Calculated properties

RbWAsO₆ in P312 by HSE06 => computed electronic band gap 3.39 eV